Computed values

Task: estimate the DD-RSH-CAM result for a Ge-for-S substitution in zinc-blende ZnS.
Answer: 0–0 transition energy for electron capture starting from charge state +1 2.23 eV, lattice reorganization energy λ (e⁻ capture, initial q = +1) 0.67 eV, ⟨ħω⟩ (e⁻ capture, initial q = +1) 24 meV, lower bound on the HR factor for electron capture at charge +1 27.3, classical NMP barrier (e⁻ capture, initial charge state +1) 0.91 eV and photoluminescence peak energy for radiative recombination of a conduction-band electron with the defect in charge state +1 1.56 eV